Computed values

Task: estimate the r²SCAN result for monoclinic HfZr2NiSi4 (space group Pm, monoclinic) ((010)-plane biaxial strain: -1.5%).
Answer: electronic density of states near the Fermi level (within about 0.2 eV) 0.473 states/eV per atom, strain energy E_s 4.187 meV atom⁻¹ and direction-averaged in-plane stress σ_ip (positive for tension) -2.797 GPa

Q: What does r2SCAN+rVV10 give for monoclinic HfSnSe3 (space group P21/m, monoclinic)?
A: The effective mass of electrons is 0.72 m₀.